Calculated properties

According to r2SCAN+D4, Fr3SbTe3 in No. 62 has a net moment of 0.00 μB per formula unit.
According to r2SCANh, CaNaSb in No. 216 has a magnetic moment of 0.00 μB per formula unit.
At the DFT-PBEsol level, Mn2SbPSe6 in No. 146 (remark: another spin order may be lower) shows a net moment per formula unit of 7.98 μB.
According to r2SCAN+U, VHfO4 in No. 14 (remark: the magnetic order is undecided) has a net magnetic moment of 1.00 μB per formula unit.